r²SCAN+rVV10 run on IrSBr [Pmmn] finished: distance to the convex hull = 25 meV atom⁻¹, crystal binding energy relative to isolated atoms = 4.49 eV/atom, volumetric mass density = 7.67 g/cm³, formation energy with SOC = -0.431 eV/atom